Al0.75Ga0.25As/GaAs0.5P0.5 on GaAs(001) by HSE06 + spin-orbit coupling => E_c(second layer) - E_c(first layer) 0.058 eV, E_v(first layer) - E_v(second layer) -0.285 eV, theoretical energy gap of the first layer 1.961 eV, theoretical energy gap of the second layer 1.734 eV
Ag4ICl8 (C2/m, monoclinic) by r2SCAN+rVV10 => orbital-resolved DOS at E_F for Ag 4d (eV⁻¹ per Ag atom) 0.55, orbital-resolved DOS at E_F for I 5p (eV⁻¹ per I atom) 0.015, orbital-resolved DOS at E_F for Cl 3p (eV⁻¹ per Cl atom) 0.35
Bi2AgS3Cl (P21/m, monoclinic), conduction-band electrons by HSE06 + spin-orbit coupling => thermopower at 600 K for a doping level of 1e+18 cm⁻³ -528 μV K⁻¹, thermopower at 600 K for a doping level of 1e+19 cm⁻³ -334 μV K⁻¹, thermopower at 600 K for a doping level of 1e+20 cm⁻³ -171 μV K⁻¹, thermopower at 600 K for a doping level of 1e+21 cm⁻³ -56 μV K⁻¹
VRbBr6 (F-43m, cubic), +4.5% [001] uniaxial strain, lateral dimensions fixed by hybrid DFT (HSE06) => average nearest-neighbor distance 2.587 Å, shortest bond length from V to its first coordination sphere 2.416 Å, longest V–X distance (X = first-shell neighbor) 2.429 Å
Zn2Sr2O2SeS (P3m1, trigonal), hole self-trapping by DFT (r2SCAN) (remark: no self-trapped carrier was found) => E_ST 0.00 eV
CaSHBr (P63mc, hexagonal) by r2SCAN + spin-orbit coupling => spin splitting of the valence band 0.00 meV, spin-orbit-induced spin splitting in the conduction band 0.00 meV
double perovskite CaBa2TeO6, point defect V_Ca by r2SCAN with HSE06 band edges => double acceptor level (-1/-2) above E_v 1.18 eV, double acceptor level (-1/-2) below E_c 4.05 eV
Al2B4N3As3 (Amm2, orthorhombic) by DD-PBE0+SOC => theoretical bandgap 0.85 eV